tetragonal Am4CmN5 (I4/m) by r2SCAN => DFT+SOC formation energy -1.446 eV per atom, density of states at the Fermi energy including spin-orbit interaction 1.11 per eV per atom
tetragonal Cm2Sb (I4/mmm) by r2SCAN+rVV10 => DFT+SOC formation energy -0.851 eV per atom, density of states at the Fermi energy including spin-orbit interaction 0.57 per eV per atom